At the PET-OMAD-S (machine-learned potential) level, tetragonal Br2KRb in P4/mmm, #123 shows a polycrystalline shear wave velocity of 1.531 km/s and an elastic Debye temperature θ_D of 151.4 K.

At the PBE level, hexagonal La3Pu2Sb3 in P6_3/mcm, #193 shows a net magnetization of 1.8 Bohr magnetons per atom.

According to EAM (force field), monoclinic Al5Cu in P2/m, #10 (remark: without LO-TO splitting) has a maximum zone-center phonon frequency (no LO-TO splitting) of 307 1/cm.

At the PBEsol level, YAgTe2 in P-421m (+2% uniaxial strain along [110]) (remark: doubtful) shows an ε(0) of 20.

At the r2SCAN level, cubic Be8CoCu7 in Pm-3m, #221 shows a mass density of 6.32 g/cm³, an energy above the convex hull of competing phases of 3 meV atom⁻¹, an atomisation energy per atom of 4.03 eV per atom and a DOS at E_F of 0.23 per eV per atom.

At the r2SCAN+rVV10 level, monoclinic K2PbS3 in Cc, #9 (no spin) shows a bulk modulus K of 23 GPa.

According to r2SCAN, Mg2Sn(CN2)N2 in P-3m1 has an electron effective mass for density of states calculations of 0.46 m_0, an electron effective mass in the lightest direction of 0.30 m_0, an electron effective mass in the heaviest direction of 1.03 m_0, an energy of the next band above the CBM at the same k-point, relative to the CBM of 1.52 eV, a hole density-of-states effective mass of 5.50 m_0 and an effective hole mass m_h* along the direction of smallest mass of 0.95 m_0.

At the r2SCAN+rVV10 level, a (001)-oriented tetragonal AlBaPd surface in P4/nmm, #129 shows an E_vac − E_F of 2.2 eV.

According to LDA, K2CaSiO4 in I-4 has a volume per atom of 16 Å³ per atom.

According to r2SCAN, AgMo6Se8 Chevrel phase has a mass density of 6.94 g/cm³, an atomisation energy per atom of 4.35 eV per atom and a DOS at E_F of 0.679 per eV per atom.

At the spline MEAM (force field) level, alpha-Ti in P63/mmc (-1.2% biaxial strain in the (0001) plane) shows a min. optical phonon freq. at Γ (imag. as negative) of 132.8 1/cm.

According to r2SCAN, cubic CoMgSb in F-43m, #216 has a maximum local moment m_max of 0.95 Bohr magnetons, a saturation magnetic polarisation J_s of 0.00 T, an absolute value of the spin polarization at E_F of 0.0 % and a ferromagnetic stabilization energy relative to the lowest competing magnetic order of -18.7 meV per magnetic atom.